Computed values

Q: What does rVV10 give for AuAlS2 [#49]?
A: The cell volume V is 182.4 Å³ and the number of formula units Z is 2.

Q: What does r2SCAN+rVV10 give for LiBi3O3SIF [#11]?
A: The cell volume V is 370.6 Å³ and the number of atoms in the cell is 20.

Task: estimate the MS-B86bl result for L11 PdAg [#166].
Answer: cell volume V (hexagonal axes) 96.00 Å³ and number of atoms in the cell 6

Task: estimate the r2SCAN-L result for Nb3Ru2Mo4 [P-3m1].
Answer: cell volume V (9 atoms) 144.4 Å³

Task: estimate the r2SCAN+rVV10 result for LaAgSb2O5 [P4/mbm].
Answer: cell volume V (Z = 2) 267.3 Å³

Q: What does r2SCAN give for Pd3AgHg2 [#65]?
A: The cell volume V (12 atoms) is 204.0 Å³.

Task: estimate the r2SCAN result for Li2CaLa2Ta2SiO12 [#142].
Answer: cell volume V (160 atoms) 2010 Å³ and volume per atom 12.56 Å³

Task: estimate the r2SCAN result for CuGa2Si2 [#194].
Answer: cell volume V (10 atoms) 184.8 Å³